Simulation summary

Formula & Symmetry & System & Method & Remark & Result \\
\hline
BCaN₃Sr₂ & #123 & nitrogen antisite on the boron site (N_{B}), in the growth regime where the defect forms most readily & r2SCAN with HSE06 band edges & further charges may be stable & formation energy with Fermi level at valence band top (charge 0) 1.79 eV; formation energy with Fermi level at valence band top (charge -1) 3.18 eV; formation energy with Fermi level at valence band top (charge -2) 4.89 eV \\
BaN₈OSi₆ & #44 & hydrogen in an interstitial position (Hᵢ), in the growth regime where the defect forms most readily & r2SCAN with HSE06 band edges & - & formation energy with Fermi level at valence band top (charge +1) -1.10 eV; formation energy with Fermi level at valence band top (charge -1) 5.09 eV \\
SnS2 & R-3m & Sn vacancy, site 6c at 0 0 0.44, in the growth that favours it most & r2SCAN+rVV10 with HSE06 band edges & - & formation energy with Fermi level at valence band top (charge +4) -1.50 eV; formation energy with Fermi level at valence band top (charge +1) 1.30 eV; formation energy with Fermi level at valence band top (charge 0) 2.24 eV; formation energy with Fermi level at valence band top (charge -1) 5.00 eV; formation energy with Fermi level at valence band top (charge -2) 6.66 eV; formation energy with Fermi level at valence band top (charge -3) 9.09 eV \\
KLaTe₂ & #166 & substitutional zirconium impurity at the lanthanum site (Zr_{La}), in the growth regime where the defect forms most readily & r2SCAN+rVV10 with HSE06 band edges & further charges may be stable & formation energy with Fermi level at valence band top (charge +1) -1.12 eV; formation energy with Fermi level at valence band top (charge 0) 0.41 eV; formation energy with Fermi level at valence band top (charge -1) 2.69 eV \\
hexagonal La2O3 & P-3m1 & Pt on La's site, in the growth that favours it most & r2SCAN with HSE06 band edges & further charges may be stable & formation energy with Fermi level at valence band top (charge 0) 2.00 eV; formation energy with Fermi level at valence band top (charge -1) 3.73 eV; formation energy with Fermi level at valence band top (charge -2) 7.58 eV \\
B1 LaP & - & phosphorus vacancy (V_{P}), in the growth regime where the defect forms most readily & r2SCAN+rVV10 with HSE06 band edges & further charges may be stable; Its formation energy is below zero at every Fermi level, so either the crystal takes up this defect in bulk, or a competing phase that would limit it isn't listed & formation energy with Fermi level at valence band top (charge +3) -1.47 eV; formation energy with Fermi level at valence band top (charge +2) -1.37 eV \\
S₂Sc₂Te & #71 & substitutional nitrogen impurity at the sulfur site (N_{S}), in the growth regime where the defect forms most readily & r2SCAN+rVV10 with HSE06 band edges & further charges may be stable & formation energy with Fermi level at valence band top (charge +1) 1.50 eV; formation energy with Fermi level at valence band top (charge -1) 1.62 eV \\
GaN₃Sr₃ & #176 & substitutional lanthanum impurity at the strontium site (La_{Sr}), in the growth regime where the defect forms most readily & r2SCAN with HSE06 band edges & - & formation energy with Fermi level at valence band top (charge +1) -1.40 eV; formation energy with Fermi level at valence band top (charge 0) 0.00 eV \\
O₆Si₂Zr & #15 & substitutional cobalt impurity at the zirconium site (Co_{Zr}), in the growth regime where the defect forms most readily & r2SCAN with HSE06 band edges & further charges may be stable & formation energy with Fermi level at valence band top (charge +1) 1.76 eV; formation energy with Fermi level at valence band top (charge 0) 2.27 eV; formation energy with Fermi level at valence band top (charge -1) 4.39 eV; formation energy with Fermi level at valence band top (charge -2) 8.32 eV; formation energy with Fermi level at valence band top (charge -3) 15.11 eV \\
AsCs₃S₄ & #62 & native cesium interstitial (Csᵢ), in the growth regime where the defect forms most readily & r2SCAN+rVV10 with HSE06 band edges & further charges may be stable & formation energy with Fermi level at valence band top (charge +1) -1.00 eV \\
stannite-type Cu₂GeS₄Zn & - & zinc antisite on the germanium site (Zn_{Ge}), in the growth regime where the defect forms most readily & r2SCAN with HSE06 band edges & further charges may be stable & formation energy with Fermi level at valence band top (charge -1) 1.91 eV; formation energy with Fermi level at valence band top (charge -2) 2.97 eV \\
Cu₂MgS₂Se₂Si & #42 & substitutional phosphorus impurity at the silicon site (P_{Si}), in the growth regime where the defect forms most readily & r2SCAN with HSE06 band edges & - & formation energy with Fermi level at valence band top (charge +1) 0.64 eV; formation energy with Fermi level at valence band top (charge 0) 2.00 eV; formation energy with Fermi level at valence band top (charge -1) 3.61 eV; formation energy with Fermi level at valence band top (charge -2) 6.05 eV; formation energy with Fermi level at valence band top (charge -3) 8.70 eV \\
β-CdP2 & P43212 & Si on P's site, site 8b at 0.19 0.71 0.43, in the growth that favours it most & r2SCAN with HSE06 band edges & - & formation energy with Fermi level at valence band top (charge +1) 1.26 eV; formation energy with Fermi level at valence band top (charge 0) 1.53 eV; formation energy with Fermi level at valence band top (charge -1) 2.26 eV \\
HgSe₂Zn & #122 & native selenium interstitial (Seᵢ), in the growth regime where the defect forms most readily & r2SCAN+rVV10 with HSE06 band edges & - & formation energy with Fermi level at valence band top (charge +2) 1.14 eV; formation energy with Fermi level at valence band top (charge +1) 1.40 eV; formation energy with Fermi level at valence band top (charge 0) 1.80 eV \\
Ba₁₀Bi₇O₃₀Sb₃ & #2 & substitutional fluorine impurity at the oxygen site (F_{O}), Wyckoff position 2i (0.37, 0.57, 0.12), at the chemical potential limit that most favours the defect & r2SCAN with HSE06 band edges & further charges may be stable & formation energy with Fermi level at valence band top (charge -1) 2.05 eV \\
In₅RbS₈ & #12 & substitutional tin impurity at the indium site (Sn_{In}), 2d site at (0, 0.5, 0.5), at the chemical potential limit giving the lowest defect formation energy & r2SCAN with HSE06 band edges & further charges may be stable & formation energy with Fermi level at valence band top (charge +1) -1.39 eV; formation energy with Fermi level at valence band top (charge -1) 2.80 eV \\